| Formula | Symmetry | Case | Functional | Remark | Result |
|---|---|---|---|---|---|
| CuAl2-type iron distannide | - | - | DFT (r2SCAN) | - | bulk modulus 81 GPa |
| CuMn₂(PO₄)₃ | P1̄, no. 2 | - | r2SCAN+U | - | magnetic moment 0.33 μB per atom |
| Cu₆MgO₈ | Fm3̄m, no. 225 | - | DFT (r2SCAN) | - | imaginary part of the dielectric constant due to interband transitions at 0.5 eV 18; imaginary part of the dielectric constant due to interband transitions at 0.75 eV 14; imaginary part of the dielectric constant due to interband transitions at 1 eV 8.2; imaginary part of the dielectric constant due to interband transitions at 1.25 eV 3.2; imaginary part of the dielectric constant due to interband transitions at 1.5 eV 4.0; imaginary part of the dielectric constant due to interband transitions at 2 eV 5.9 |
| Cs2LiTlCl6 | Fm-3m | +1.5% biaxial strain in the (001) plane, other dimensions held | DFT-PBEsol | - | lowest zone-center optical phonon frequency (negative if imaginary) 33.67 cm⁻¹; mean high-frequency relative permittivity 3.476; long-wavelength refractive index n∞ averaged over polarisation directions 1.864 |
| Be₄SeS₃(110) slab | Pmn2₁, no. 31 | - | DFT (r2SCAN) | - | surface formation energy 0.59 J/m2 |
| Mn₅Ti₃O₁₆ | Cm, no. 8 | - | r2SCAN+U | - | electron occupation of the 3d subshell per manganese atom 4.8; manganese 3d band centre (filled states only, valence band top at zero) -3.74 eV; electron occupation of the 3d subshell per titanium atom 1.9; titanium 3d band centre (filled states only, valence band top at zero) -3.29 eV; electron occupation of the 2p subshell per oxygen atom 4.9; oxygen 2p band centre (filled states only, valence band top at zero) -2.64 eV |
| Mg2RuH4 | Cmcm | at 300 K | DFT (r2SCAN) | - | intragranular κ_lat along the a axis (grain size 100 nm) 4.2 W m⁻¹ K⁻¹; lattice contribution to the thermal conductivity along b within one grain of size 100 nm 4.5 W m⁻¹ K⁻¹; c-axis lattice thermal conductivity of a single 100 nm grain 6.1 W m⁻¹ K⁻¹ |
| Pd₂Al | Pnma, no. 62 | neutral Pd vacancy, Pd-rich chemical potential, lattice site 4c, frac. coords. [0.16, 0.25, 0.57] | DFT (r2SCAN) | - | defect formation enthalpy ΔHf 1.75 eV |
| Cs₂(N₃)Cl | P4/mbm, no. 127 | - | r2SCAN+rVV10 | - | Vzz at the Cs nucleus -1.58 ×10²¹ V/m²; cesium electric field gradient (EFG) asymmetry parameter 0.00; magnitude of the Cs quadrupole coupling constant 0.131 MHz; max. NQR freq. (Cs) 0.028 MHz; Vzz at the Cl nucleus 0.187 ×10²¹ V/m²; chlorine electric field gradient (EFG) asymmetry parameter 0.01 |
| monoclinic ZrO2 | P21/c | Ga on Zr's site next to Hf on Zr's site | hybrid DFT (HSE06) | the host may rearrange around Ga_Zr–Hf_Zr(+1); the host may rearrange around Ga_Zr(+1) | complex binding energy (> 0 is attractive) for Ga_Zr• + Hf_Zr× ⇌ (Ga_Zr-Hf_Zr)• -0.01 eV |
| SrSi₇N₁₀ | Pc, no. 7 | Si-on-N antisite defect, at (0.2, 0.16, 0.33), Wyckoff 2a | hybrid DFT (HSE06) | further charges may be stable | acceptor ionization energy (0/−1) 2.99 eV; (0/−1) level's depth below the conduction band minimum 2.33 eV |
| BiInSeS₂ | P2₁/m, no. 11 | at 300 kelvin | r2SCAN+rVV10 | - | median MFP of heat-carrying phonons 18 nm; v_median of heat-carrying phonons 1.6 km/s; median lifetime of heat-carrying phonons 11 ps |
| InGeSe | R-3m | Cl on Se's site, in the growth that favours it most | r2SCAN+rVV10 with HSE06 band edges | - | ΔHf (EF = E_VBM + Eg/2) 0.64 eV |
| LiGaBr3 | P21/m | - | r2SCAN+rVV10 | - | per-axis rms displacement of Li atoms from equilibrium at 298 K 0.216 Å; per-axis rms displacement of Ga atoms from equilibrium at 298 K 0.134 Å; per-axis rms displacement of Br atoms from equilibrium at 298 K 0.152 Å |
| Ta₂Zn₃Al₃ | Pmmm, no. 47 | neutral Al-on-Ta antisite defect, supercell of 32 atoms | hybrid DFT (HSE06) | - | electronic DOS in a window of about ±0.4 eV centered on the Fermi energy 0.251 states/eV per atom |
| La₂Cu₂O₅(111) slab | Pbam, no. 55 | terminated by O (out of LaCuO), with La, Cu, O, O, LaCu (out of LaCuO) and O beneath, from the bulk band edges | DFT (r2SCAN) | - | surface EA 3.99 eV |
| HfNi₄Rh | F4̄3m, no. 216 | - | DFT (r2SCAN) | - | bulk modulus 218 GPa |
| MgZnTe₂(010) slab | Pna2₁, no. 33 | 8.9 Å thin film | PBEsol+D3(BJ) | - | surface ionization energy 5.61 eV |
| VPd₂Cu | P4/mmm, no. 123 | - | rev-vdW-DF2 | - | enthalpy of formation -0.20 eV/atom |
| BiScWO6 | P-31c | - | DFT (r2SCAN) | - | magnitude of the O quadrupole coupling constant 2.24 MHz; max. NQR freq. (O) 0.667 MHz |
| CrSiF₆ | P1̄, no. 2 | at 300 kelvin | r2SCAN+U | - | frequency below which phonons contribute 50% of κL in 100 nm grains 73 cm⁻¹; frequency below which phonons contribute 90% of κL in 100 nm grains 419 cm⁻¹ |
| PdAu2Sn2Sb2 | C2/m | - | DFT (r2SCAN) | - | spectral extent of optical hyperbolicity 0.00 eV; average interband dielectric loss factor ε″ over the 800–2500 nm band 48 |
| Ti2NiP5 | Pnma | - | DFT (r2SCAN) | - | Vzz at the Ni nucleus -4.03 ×10²¹ V/m²; nickel electric field gradient (EFG) asymmetry parameter 0.15; magnitude of the Ni quadrupole coupling constant 15.8 MHz; max. NQR freq. (Ni) 7.93 MHz |
| Ca₃RuO₆ | R3̄, no. 148 | at 600 kelvin | DFT (r2SCAN) | - | frequency below which phonons contribute 50% of κL in 100 nm grains 71 cm⁻¹; frequency below which phonons contribute 90% of κL in 100 nm grains 205 cm⁻¹ |
| Ru3Al2Si | Cmmm | - | hybrid DFT (HSE06) | - | bulk modulus 249 GPa |
| Ba₂SnGe | Amm2, no. 38 | - | hybrid DFT (HSE06) | - | electronic DOS in a window of about ±0.2 eV centered on the Fermi energy 0.235 states/eV per atom; ⟨vF⟩ 4.028 10⁵ m/s |
| Tl₃CuBr₉ | Cc, no. 9 | - | r2SCAN+U+rVV10 | - | enthalpy of formation -0.55 eV/atom |
| HfSnO₄ | Cmmm, no. 65 | temperature: 300 | DFT (r2SCAN) | - | lattice thermal conductivity along [001] at 300 K obtained by solving the BTE with r2SCAN force constants 46.50 W m⁻¹ K⁻¹ |
| TlHgAsS₃ | Cmce, no. 64 | - | r2SCAN+SOC | - | Seebeck coefficient S (undoped, DOS scattering, 900 K) -811 μV K⁻¹ |
| K6SBr2Cl2 | C2/m | - | r2SCAN+rVV10 | - | volume 36.5 A^3/atom |
| BaMgRu2O8 | P-3 | - | DFT (r2SCAN) | - | electron effective mass 14.00 mₑ |
| orthorhombic antimony selenide | Pnma, no. 62 | - | r2SCAN+rVV10 shifted to the HSE06 gap | - | computed excess of the optical onset over the energy gap 0.41 eV; direct-transition absorption onset at α = 10 × 10⁴ cm⁻¹ 2.23 eV; direct-transition absorption coefficient α(589 nm) 7.4 per μm; ideal solar cell efficiency for a 0.5 μm thick absorber with direct absorption only 21.5 % |